Computed values

According to r²SCAN, Ca2Ir4Ga3Ge (P-4m2, #115) has a Ca 3d partial density of states at the Fermi level per eV per Ca atom of 0.21, an Ir 5d partial density of states at the Fermi level per eV per Ir atom of 0.39, a Ga 4s partial density of states at the Fermi level per eV per Ga atom of 0.058, a Ga 4p partial density of states at the Fermi level per eV per Ga atom of 0.32, a Ge 4s partial density of states at the Fermi level per eV per Ge atom of 0.044 and a Ge 4p partial density of states at the Fermi level per eV per Ge atom of 0.37.
At the r2SCAN+rVV10 and r2SCAN level, PbSnTe2 (R-3m) shows a wavenumber of the most intense infrared band of 16 cm⁻¹, an integrated intensity of the strongest infrared absorption band of 2448 km/mol, a total intensity of the IR-active modes of 3675 km/mol and a maximum polar-mode LO frequency ωLO of 126 cm⁻¹.
At the r²SCAN level, Dy2ZrS5 (Pnma, #62) shows a 5d orbital population per Dy atom (occupied states) of 1.8, a 4d orbital population per Zr atom (occupied states) of 2.6, a 3p orbital population per S atom (occupied states) of 4.7 and an occupied S 3p band center relative to the valence band maximum of -2.56 eV.
At the r2SCAN+rVV10 level, Y3SbS (Pnma, #62) shows a plasma energy of 2.00 eV, a Fermi-surface rms average of vF of 3.13 ×10⁵ m/s, a ρ0λ product of 40.7 ×10⁻¹⁶ Ω m², an ωp,min of 1.19 eV, a largest principal value of ωp of 2.50 eV and a resistivity scaling figure of merit ρλ for the best axis of 25.8 ×10⁻¹⁶ Ω m².
According to SOGGA, ordered Cd0.25Hg0.75S0.75Se0.25 (R3m, #160) has a mean atomic volume of 26 Å^3/atom.
According to r²SCAN, VCoB3 (Cmcm, #63) has an average volume of vanadium atoms by Bader partitioning of 7.8 Å³, an average volume of cobalt atoms by Bader partitioning of 9.0 Å³ and an average volume of boron atoms by Bader partitioning of 7.2 Å³.
At the r²SCAN level, Ti2CoPt (P4/mmm, #123) shows a Curie point of 345 K, a mean-field estimate of the ordering temperature of 406 K and a θCW of 406 K.
At the r2SCAN+rVV10 level, the P4/mmm MnAl (201)/Fm-3m K2Se (110) interface, fit 2 (remark: this method failed a lab check: work of separation) shows a W_sep of 0.951 J m-2.
At the revTPSS level, rocksalt YbS shows an elastic tensor component C33 of 198 GPa, an elastic tensor component C44 of 39.5 GPa and an elastic tensor component C66 of 39.5 GPa.
At the r²SCAN level, Ti3Se (P42/n, #86) shows a density of states at the Fermi level of 0.68 per eV per atom.
At the rVV10 level, C7H8S (P21, #4) (ε_biax = +1.2% in the (010) plane) shows a conduction-band effective mass of 1.35 m_e.
According to HSE06, Ga14AlVO24 (P1, #1) has a computed band gap of 2.8 eV.